{"compound": "cubic RuScCa2O6", "space_group": "Fm-3m", "method": "HSE", "remark": "not the ground state", "magnetic moment [μB/formula unit]": 3.0}
{"compound": "trirutile Fe2TeO6", "method": "r²SCAN", "magnetic moment [μB/formula unit]": 0.00}
{"compound": "cubic Ga4Co3Fe", "space_group": "Im-3m", "method": "r²SCAN", "magnetic moment [μB/formula unit]": 1.07}
{"compound": "monoclinic CsPSO6", "space_group": "P21/m", "method": "r2SCAN+rVV10", "magnetic moment [μB/formula unit]": 0.00}
{"compound": "tetragonal Pt3ReDy2Si4", "space_group": "P-4m2", "method": "HSE", "remark": "another spin order may be lower", "magnetic moment [μB/formula unit]": 10.11}
{"compound": "cubic CuNi", "space_group": "Pm-3m", "method": "GGA-PBEsol", "magnetic moment [μB/formula unit]": 0.16}
{"compound": "orthorhombic NiCaNa2F7", "space_group": "Ima2", "method": "r²SCAN", "remark": "another spin order may be lower", "magnetic moment [μB/formula unit]": 1.00}
{"compound": "rhombohedral LiSbTe2", "space_group": "R-3m", "method": "HSE06+D3", "magnetic moment [μB/formula unit]": 0.00}
{"compound": "KLi6UO6", "space_group": "R-3m", "method": "r2SCAN+U", "magnetic moment [μB/formula unit]": 1.00}
{"compound": "EuSrO2", "space_group": "P4/mmm", "method": "GGA-PBE", "remark": "another spin order may be lower", "magnetic moment [μB/formula unit]": 6.99}
{"compound": "tetragonal Na2PbO3H2", "space_group": "P4/nmm", "method": "r2SCAN+rVV10", "magnetic moment [μB/formula unit]": 0.00}
{"compound": "cubic BiTi3", "space_group": "Pm-3n", "method": "GGA-PBE", "magnetic moment [μB/formula unit]": 0.00}
{"compound": "tetragonal Sn2Pt4La7", "space_group": "I4cm", "method": "r²SCAN", "magnetic moment [μB/formula unit]": 0.56}
{"compound": "rhombohedral NbAgO3", "space_group": "R3c", "method": "r²SCAN", "magnetic moment [μB/formula unit]": 0.00}
{"compound": "W2SiAs", "space_group": "P-6m2", "method": "r²SCAN", "magnetic moment [μB/formula unit]": 0.00}
{"compound": "Pr3SbSe3", "space_group": "I4132", "method": "r2SCAN+rVV10", "remark": "4f moments left out", "magnetic moment [μB/formula unit]": 0.00}